Computed values

Within HSE06, TlEr3Te2 (Immm) (remark: 4f levels left out) is found to have a calculated band gap of 0.0 eV.
B3 BeTe was studied in r²SCAN-L, where its formation energy equals -0.4 eV per atom.
Within r²SCAN, CmAlH6 (R-3m) is found to have a largest spin moment within a sphere of 6.36 μB.
Within r²SCAN, NbMoSi2N5 (P3m1) is found to have a net magnetic moment of 0.0 μB per atom.
Within r²SCAN, Ca3Sc2HfAs6 (C2/m) is found to have a mean interband ε2 from 800 to 2500 nm of 13.
parkerite (Ni3Bi2S2) was studied in r²SCAN, where its colour CIELAB (L*) equals 76, its colour CIELAB (a*) equals 0.00, its colour CIELAB (b*) equals 0.00 and its colour CIELAB (C*) equals 1.
The point defect H_i in Al2CS (P-4m2) was studied in DD-RSH-CAM, where its transition level above valence band (+1/0) equals 1.49 eV and its transition level below conduction band (+1/0) equals 0.04 eV.
Nd3NiGa10 (Pmmm) was studied in r²SCAN, where its electrons per atom (filled shells, Ga 4p) equals 2.2 and its band centre from the Fermi level (filled shells, Ga 4p) equals -3.34 eV.
Within PBEsol, Li3YSc2S3Te3 (P31m) (ε_biax = +1.6% in the (10-10) plane, all other strains zero) is found to have a calculated band gap of 1.1 eV.
Within HSE06+SOC, Sb4Se3S3 (Pmc2_1) is found to have a undoped Seebeck coefficient (900 K) of -483 μV/K.
Cs4HTeBr (I4mm) was studied in r²SCAN+rVV10, where its calculated least direct gap equals 2.30 eV and its calculated band gap with spin-orbit coupling equals 2.09 eV.
Holes in Zr3SiO8 (I-42m) was studied in r²SCAN+SOC, where its Seebeck coefficient at 300 K (doping 1e+18 per cm³) equals 722 μV/K, its Seebeck coefficient at 300 K (doping 1e+19 per cm³) equals 525 μV/K, its Seebeck coefficient at 300 K (doping 1e+20 per cm³) equals 331 μV/K and its Seebeck coefficient at 300 K (doping 1e+21 per cm³) equals 167 μV/K.